crystal  space group  system  method  remark  result
IGZO (InGaZnO4)  P2/m, no. 10  V_In–Sn_Ga pair, chemically ordered alloy  HSE06 hybrid DFT  Sn_Ga–v_In(-2) can rearrange into a lower defect; Sn_Ga–v_In can rearrange into a lower defect  net spin moment (charge -2) 0 μB
Au4AlS2  P-3, no. 147  (0001) surface  RPBE  -  adsorption energy of COOH by RPBE -0.71 eV
KAgSbCl6  C2, no. 5  -  MS1  doubtful: the average over energy may be far from the value at the Fermi level itself, and can even change the other way  density of states within about 0.2 eV of the Fermi level 0.604 states/eV per atom
Ba2NbWN5  Cmc21  -  r2SCAN meta-GGA  -  nearest neighbours (W–N) 1.78 Å; nearest neighbours (Nb–N) 1.81 Å; nearest neighbours (Ba–N) 2.75 Å
Nb2NiCu  P4/mmm  -  r2SCAN meta-GGA  -  resistivity times mean free path along worst axis 11.0 ×10⁻¹⁶ Ω m²
SrTi4(AsO4)6  R-3, no. 148  -  r2SCAN meta-GGA  -  mean Bader charge (Sr) 1.71 e; mean Bader charge (Ti) 2.44 e; mean Bader charge (As) 2.91 e; mean Bader charge (O) -1.21 e
thortveitite (scandium disilicate)  C2/m, no. 12  temperature: 300, mass of: Sc, mass: 175.0  Boltzmann equation in r²SCAN, with Sc's mass set to 175  -  share of the lattice thermal conductivity that is tunnelling between modes at 300 K by the Boltzmann equation in r2SCAN, with one element's mass changed 3.09 %; share of the heat-carrying phonons' scattering that is by four-phonon collisions at 300 K by the Boltzmann equation in r2SCAN, with one element's mass changed 11.0 %; free path beyond which half of the heat is carried at 300 K by the Boltzmann equation in r2SCAN, with one element's mass changed 61.1 nm; lattice thermal conductivity along a at 300 K by the Boltzmann equation in r2SCAN, with one element's mass changed 8.62 W/(m K); lattice thermal conductivity along b at 300 K by the Boltzmann equation in r2SCAN, with one element's mass changed 7.07 W/(m K); lattice thermal conductivity along c at 300 K by the Boltzmann equation in r2SCAN, with one element's mass changed 8.79 W/(m K)
Be3Mo/amorphous ZrO2 gate stack  -  -  r2SCAN meta-GGA  a learned potential made the glass; this method failed a lab check: effective work function on HfO₂  effective work function 3.828 eV
cubic LiBr(110) on an orthorhombic Sr3Sn2O7(100) substrate  -  -  r²SCAN+rVV10  -  work of separation 0.79 J/m²; shortest distance across 1.78 Å; interface dipole 2.48 eV
Zr–Ta–Si glass (70 at.% Zr, 14 at.% Ta and 16 at.% Si)  -  -  r2SCAN meta-GGA  a learned potential made the glass  density 7.409 g/cm³; mean coordination 12.177; mean bond length 3.112 Å; formation energy -0.182 eV/atom
SrGeNb2O8  C2/m, no. 12  (001) biaxial strain, ε∥ = -3%, ε⊥ = 0  HSE06 hybrid DFT  -  computed smallest direct gap 5.873 eV; energy relative to the unstrained cell 14.54 meV/atom; mean in-plane stress, positive in tension -5.202 GPa
Ag3Sn  I4/mmm, no. 139  -  r2SCAN meta-GGA  -  states at the Fermi level per eV per atom of its element (Ag 4d) 0.057; states at the Fermi level per eV per atom of its element (Sn 5s) 0.090; states at the Fermi level per eV per atom of its element (Sn 5p) 0.64
RbAg3HfSe4  P-43m, no. 215  -  r²SCAN+rVV10  -  energy of formation -0.78 eV/atom
La6GeP2Te3  C2/m  -  r²SCAN+rVV10  -  plasma frequency 3.16 eV; rms Fermi velocity 5.54 ×10⁵ m/s; resistivity times mean free path 28.3 ×10⁻¹⁶ Ω m²; lowest plasma frequency 2.69 eV; highest plasma frequency 3.46 eV; resistivity times mean free path along best axis 24.1 ×10⁻¹⁶ Ω m²
MnPt14Ga  Amm2, no. 38  -  r2SCAN meta-GGA  -  states at the Fermi level per eV per atom of its element (Mn 3d) 0.22; states at the Fermi level per eV per atom of its element (Pt 5d) 0.95; states at the Fermi level per eV per atom of its element (Ga 4s) 0.086; states at the Fermi level per eV per atom of its element (Ga 4p) 0.15
TiPtAg  I4mm, no. 107  in the TiNiAg lattice  HSE06 hybrid DFT  -  computed band gap 0.00 eV
LaNiZn2Al  Imm2, no. 44  -  r2SCAN meta-GGA  -  colour CIELAB (L*) 78; colour CIELAB (a*) 1; colour CIELAB (b*) -2; colour CIELAB (C*) 2
In2PbICl5  P1, no. 1  -  DFT (PBEsol)  -  bulk modulus 10 GPa
La4MgGa  Pm, no. 6  -  r2SCAN meta-GGA  -  states at the Fermi level per eV per atom of its element (La 5d) 0.95; states at the Fermi level per eV per atom of its element (La 4f) 0.12; states at the Fermi level per eV per atom of its element (Ga 4s) 0.031; states at the Fermi level per eV per atom of its element (Ga 4p) 0.33
Ca3Pd4Al4  I-43m, no. 217  -  r2SCAN meta-GGA  -  field gradient Vzz (Ca) -2.92 ×10²¹ V/m²; field gradient's asymmetry (Ca) 0.00; quadrupole coupling size (Ca) 2.88 MHz; highest NQR line (Ca) 0.618 MHz; field gradient Vzz (Pd) -6.09 ×10²¹ V/m²; field gradient's asymmetry (Pd) 0.00
Ti5VC3  Cmmm, no. 65  -  r2SCAN meta-GGA  -  states at the Fermi level per eV per atom of its element (Ti 3d) 0.77; states at the Fermi level per eV per atom of its element (V 3d) 0.79; states at the Fermi level per eV per atom of its element (C 2p) 0.054
ordered RhGa0.5Al0.5  P4/mmm, no. 123  -  r2SCAN meta-GGA  -  electrons per atom (filled shells, Rh 4d) 8.5; band centre from the Fermi level (filled shells, Rh 4d) -3.50 eV; electrons per atom (filled shells, Ga 4s) 0.9; band centre from the Fermi level (filled shells, Ga 4s) -8.58 eV; electrons per atom (filled shells, Ga 4p) 2.1; band centre from the Fermi level (filled shells, Ga 4p) -5.00 eV
Ti3Te  Pm-3n, no. 223  -  PET-OMAD-S (machine-learned potential)  -  bulk modulus 116 GPa
diamond-cubic Ge  Fd-3m  interstitial Mo  r²SCAN with HSE06 band edges  -  transition level above valence band (+1/0) 0.35 eV; transition level below conduction band (+1/0) 0.42 eV